crystal & symmetry & case & method & remark & result \\
\hline
Ra$_{4}$Nb$_{3}$VO$_{12}$ & #229 & - & r2SCAN & - & bandwidth of spin-wave excitations 121 meV \\
Na$_{2}$TlBr$_{5}$ & #63 & - & r²SCAN+rVV10 & - & nearest-neighbour bond length d(Tl–Br) 2.66 Å; nearest-neighbour bond length d(Na–Br) 2.87 Å \\
Mn$_{6}$FeIr & #123 & - & r2SCAN & - & DOS at E$_{F}$ 0.41 per eV per atom \\
CdS/Hg$_{0.3125}$Cd$_{0.6875}$S interface grown on ZnSe(001) & - & - & HSE06 with spin–orbit coupling & - & barrier height for electrons going from CdS to Hg$_{0.3125}$Cd$_{0.6875}$S -0.405 eV; barrier height for holes going from CdS to Hg$_{0.3125}$Cd$_{0.6875}$S -0.232 eV; calculated E$_{g}$(CdS) 2.041 eV; calculated E$_{g}$(Hg$_{0.3125}$Cd$_{0.6875}$S) 1.403 eV \\
amorphous SiAlO$_{x}$N$_{y}$ (Si:Al = 60:40, O:N = 84:16) & - & - & r²SCAN+rVV10 & a learned potential made the glass & ρ 2.681 g/cm3; Young's modulus 118.938 GPa; average cation coordination number 4.142; average bond length d$_{avg}$ 1.719 Å; formation energy relative to the pure elements -2.675 eV per atom \\
Hf$_{3}$ZrPd$_{4}$Ge$_{4}$ & #6 & -1% (001) biaxial strain & PBEsol & - & strain energy E$_{s}$ 3.142 meV per atom; mean in-plane stress σ$_{∥}$ (positive = tensile) -3.082 GPa \\
ZnCo3Fe8O16 & P-4m2 & - & r²SCAN+U & - & maximum atomic magnetic moment μ$_{max}$ 4.01 μB; J$_{s}$ 1.20 T; energy of the lowest non-ferromagnetic order relative to the ferromagnetic state -77 meV per magnetic atom \\
MgCdHg$_{2}$Te$_{4}$ & #111 & - & LDA & - & volume per atom 33.2 Å³ per atom \\
LaPdPt$_{2}$Ga$_{2}$ & #164 & - & r2SCAN & - & Bader volume averaged over La sites 21.2 Å³; Bader volume averaged over Pd sites 16.6 Å³; Bader volume averaged over Pt sites 24.1 Å³; Bader volume averaged over Ga sites 13.3 Å³ \\
BaFe$_{2}$(PO$_{4}$)$_{2}$ & #1 & - & r²SCAN+U & - & P rms displacement from equilibrium along a, ⟨u_a²⟩^(1/2), at 298 K 0.067 Å; u$_{rms}$(P) along b at 298 K 0.067 Å; u$_{rms}$,∥c(P, 298 K) 0.078 Å; O rms displacement from equilibrium along a, ⟨u_a²⟩^(1/2), at 298 K 0.087 Å; u$_{rms}$(O) along b at 298 K 0.087 Å; u$_{rms}$,∥c(O, 298 K) 0.099 Å \\
InCrF6 & R-3 & - & r²SCAN with spin–orbit coupling & - & magnetic anisotropy constant K -0.026 MJ/m³; magnetocrystalline energy -0.017 meV per magnetic atom; spin magnetisation 0.33 T \\
CaSc$_{2}$O$_{4}$ & #63 & - & r2SCAN & - & Bader volume averaged over Ca sites 11.2 Å³; Bader volume averaged over Sc sites 8.4 Å³; Bader volume averaged over O sites 13.7 Å³ \\